Compound; Case; Theory; Remark; q_max (most positive stable charge) [e]; Lowest charge at which the defect is stable [e]
m-hafnia; complex of niobium at the hafnium position and lanthanum at the hafnium position (NbHf–LaHf); HSE06 hybrid DFT; shallow levels aren't counted; 2; -2